Computed values

Task: estimate the r²SCAN+rVV10 result for AgUSe3 in R-3.
Answer: separation of the two highest valence bands in the VBM spin channel 0.06 eV

Q: What does DFT (r2SCAN) give for Cu$_5$O$_4$(AsO$_4$)$_2$ in P-1, No. 2?
A: The separation of the two highest valence bands in the VBM spin channel is 0.04 eV.